DFT results

GGA-PBEsol gives InZr6Al (P4/mmm) a volume of the unit cell of 166.9 Å³ and a number of atoms in the cell of 8. r²SCAN gives Y2MgRuO6 (P21/c) a volume of the unit cell (20 atoms) of 227.4 Å³ and a volume per atom of 11.37 Å³. LDA predicts that Rb2Sb2STeSe2 (P1) has a volume of the unit cell of 272.9 Å³ and a number of formula units Z of 1. HSE06 gives Ge-III a volume of the unit cell (12 atoms) of 249.4 Å³. GGA-PBE gives ZrNbB4 (Pmmm) a volume of the unit cell (Z = 1) of 58.53 Å³. r2SCAN0 predicts that Bi2TiO5 (Cmc21) has a volume of the unit cell (Z = 4) of 495.4 Å³. r²SCAN gives AgAlTi2O6 (C2/m) a volume of the unit cell (160 atoms) of 1726 Å³ and a volume per atom of 10.79 Å³. r²SCAN predicts that Bi2O3 (R-3) has a volume of the unit cell (hexagonal axes) of 1671 Å³ and a number of atoms in the cell of 90. r²SCAN gives SrMgPF (R-3m) a volume of the unit cell (hexagonal axes, 48 atoms) of 994.1 Å³ and a volume per atom of 20.71 Å³. EAM (force field) gives Pt3CoNi8 (Pmmm) a volume of the unit cell (12 atoms) of 137.9 Å³. r2SCAN+rVV10 gives MgGeZn2SO3 (Pmm2) a volume of the unit cell of 129.7 Å³, a number of formula units Z of 1 and a volume per atom of 16.21 Å³. r²SCAN gives BaAg2GeSeS3 (Cm) a volume of the unit cell of 391.4 Å³ and a number of formula units Z of 2. HSE06 gives Ra2La2O5 (Cmce) a volume of the unit cell of 650.5 Å³ and a number of formula units Z of 4. HSE06 gives Ta3In2S6 (R32) (remark: doubtful: it relaxed to a cell whose proportions differ from the given one's by over 8%) a volume of the unit cell (hexagonal axes, 33 atoms) of 752.0 Å³. r²SCAN predicts that Cd8S6TeSe (Pm) has a volume of the unit cell of 431.7 Å³, a number of atoms in the cell of 16 and a volume per atom of 26.98 Å³. r²SCAN gives CdAlGe3Si3AsSe (R3m) a volume of the unit cell (hexagonal axes, 30 atoms) of 685.2 Å³. PET-OMat-S (machine-learned potential) gives Li2CuNi5 (I4/mmm) a volume of the unit cell of 174.2 Å³ and a number of formula units Z of 2. MACE-MPA-0+D3(BJ) (machine-learned potential) predicts that BeSe (P-3m1) has a volume of the unit cell (4 atoms) of 73.90 Å³. r2SCAN+rVV10 gives In3SbSe2 (P3m1) a volume of the unit cell of 187.0 Å³, a number of atoms in the cell of 6 and a volume per atom of 31.16 Å³. r2SCAN+U gives UGe7V8O32 (Fmm2) a volume of the unit cell of 1907 Å³ and a number of atoms in the cell of 192. r2SCAN+rVV10 gives NaGeNbO5 (P21/c) a volume of the unit cell (32 atoms) of 405.4 Å³. r²SCAN predicts that Si3GeSn2 (Imm2) has a volume of the unit cell of 299.4 Å³ and a number of atoms in the cell of 12. r²SCAN predicts that TaNi2Ru (Cmcm) has a volume of the unit cell of 205.9 Å³, a number of atoms in the cell of 16 and a volume per atom of 12.87 Å³. SevenNet-l3i5+D3(BJ) (machine-learned potential) gives Sn2S3Se (Cm) a volume of the unit cell of 282.9 Å³ and a number of formula units Z of 2. r2SCAN+rVV10 gives LiBa2CuO4 (P4/mmm) a volume of the unit cell of 120.2 Å³ and a number of formula units Z of 1. r2SCAN+D3(BJ) gives HfZrS4 (Cm) a volume of the unit cell of 544.9 Å³ and a number of atoms in the cell of 24. MACE-MPA-0 (machine-learned potential) predicts that Cu3In2 (P-3m1) has a volume of the unit cell (Z = 1) of 86.60 Å³. GGA-PBEsol predicts that LiCu4In (F-43m) has a volume of the unit cell of 329.2 Å³, a number of formula units Z of 4 and a volume per atom of 13.71 Å³. PET-MAD-S 1.6 (machine-learned potential) predicts that CaY (Pm-3m) has a volume of the unit cell of 72.91 Å³ and a number of atoms in the cell of 2. PBE+D3(BJ) gives ZrI4 (P2/c) a volume of the unit cell (10 atoms) of 398.0 Å³. r2SCAN+U+rVV10 gives Pb3VBr8 (R-3m) a volume of the unit cell (hexagonal axes) of 1198 Å³ and a number of atoms in the cell of 36. r²SCAN predicts that Ti2TcFe (Fm-3m) has a volume of the unit cell of 223.0 Å³, a number of formula units Z of 4 and a volume per atom of 13.94 Å³.